When tetragonal Pd5ZrMg4 in P4/mmm, tetragonal is calculated with r2SCAN, the energy above the hull (EAH) is 10 meV/atom, the cohesive energy is 4.00 eV per atom, the DOS(EF) is 0.45 per eV per atom, the band value of the electronic specific heat coefficient is 10.6 mJ/(mol K²) and the ρ is 7.38 g/cm³.
We ran r2SCAN on tetragonal AgPd12Ti3 in P4/mmm, tetragonal and found that its energy above the hull (EAH) is 0.0 meV/atom, its cohesive energy is 4.66 eV per atom, its DOS(EF) is 0.42 per eV per atom, its band value of the electronic specific heat coefficient is 16.0 mJ/(mol K²) and its ρ is 10.6 g/cm³.
We ran r2SCAN on monoclinic Nb2Ti4Ge3N3 in C2/c, monoclinic and found that its energy above the hull (EAH) is 125 meV/atom, its cohesive energy is 5.92 eV per atom, its DOS(EF) is 0.48 per eV per atom, its band value of the electronic specific heat coefficient is 13.4 mJ/(mol K²) and its ρ is 6.65 g/cm³.
When tetragonal PdRh4La6 in I-42m, tetragonal is calculated with r2SCAN, the energy above the hull (EAH) is 88 meV/atom, the cohesive energy is 5.18 eV per atom, the DOS(EF) is 0.59 per eV per atom, the band value of the electronic specific heat coefficient is 15.3 mJ/(mol K²) and the ρ is 7.97 g/cm³.
When Y3Co2Ge7 in Cmmm is calculated with r2SCAN, the energy above the hull (EAH) is 22 meV/atom, the cohesive energy is 4.66 eV per atom, the DOS(EF) is 0.49 per eV per atom, the band value of the electronic specific heat coefficient is 13.8 mJ/(mol K²) and the ρ is 6.82 g/cm³.
When MgZn in Pnma is calculated with r2SCAN, the energy above the hull (EAH) is 44 meV/atom, the cohesive energy is 1.67 eV per atom, the DOS(EF) is 0.27 per eV per atom, the band value of the electronic specific heat coefficient is 1.28 mJ/(mol K²) and the ρ is 4.21 g/cm³.
We ran r2SCAN on hexagonal Ag4PdSr in P-6m2, hexagonal and found that its energy above the hull (EAH) is 0.0 meV/atom, its cohesive energy is 3.17 eV per atom, its DOS(EF) is 0.29 per eV per atom, its band value of the electronic specific heat coefficient is 4.08 mJ/(mol K²) and its ρ is 8.32 g/cm³.
We ran r2SCAN on triclinic Hf7S12 in P-1, triclinic and found that its energy above the hull (EAH) is 8 meV/atom, its cohesive energy is 5.99 eV per atom, its DOS(EF) is 0.30 per eV per atom, its band value of the electronic specific heat coefficient is 13.3 mJ/(mol K²), its ρ is 6.70 g/cm³ and its formation energy with SOC is -1.774 eV per atom.
When orthorhombic Zr5Hf3N2 in Ibam, orthorhombic is calculated with r2SCAN, the energy above the hull (EAH) is 110 meV/atom, the cohesive energy is 6.44 eV per atom, the DOS(EF) is 0.83 per eV per atom, the band value of the electronic specific heat coefficient is 19.5 mJ/(mol K²), the ρ is 9.02 g/cm³ and the formation energy with SOC is -0.733 eV per atom.
We ran r2SCAN on orthorhombic SnCu2Pt5 in Pbam, orthorhombic and found that its energy above the hull (EAH) is 30 meV/atom, its cohesive energy is 5.19 eV per atom, its DOS(EF) is 0.62 per eV per atom, its band value of the electronic specific heat coefficient is 11.68 mJ/(mol K²), its ρ is 16.91 g/cm³ and its formation energy with SOC is -0.233 eV per atom.
When orthorhombic Mn6Cr5V in Cmmm, orthorhombic is calculated with r2SCAN, the energy above the hull (EAH) is 2 meV/atom, the cohesive energy is 3.50 eV per atom, the DOS(EF) is 0.52 per eV per atom, the band value of the electronic specific heat coefficient is 14.6 mJ/(mol K²) and the ρ is 6.32 g/cm³.
When orthorhombic Pt2Rh3Mo3 in Pmmm, orthorhombic is calculated with r2SCAN, the energy above the hull (EAH) is 63 meV/atom, the cohesive energy is 5.81 eV per atom, the DOS(EF) is 0.78 per eV per atom, the band value of the electronic specific heat coefficient is 14.72 mJ/(mol K²), the ρ is 14.01 g/cm³ and the formation energy with SOC is -0.241 eV per atom.